Computed values

[PBEsol] antifluorite Na2S: max. Γ phonon freq. (computed cell) = 246.6 cm⁻¹
[vdW-DF-C09] Ir2Si2Sr (#139), under uniaxial strain of -3% in the [100] direction: calculated bandgap = 0.0 eV
[PBEsol] PtRu2Sc3 (#65): lowest zone-center optical phonon frequency (negative if imaginary) = 100.9 cm⁻¹, EPC constant λ = 0.142, conduction-electron mean free path at 300 K = 23.82 nm
[r2SCAN] CNNb2Ti2 (#6): theoretical density = 6.431 g/cm3, nearest-neighbor distance averaged over all atoms = 2.116 Å, lattice parameter a = 4.940 Å, b = 3.085 Å, unit-cell parameter c = 5.210 Å, lattice angle β of the conventional cell = 90.24 deg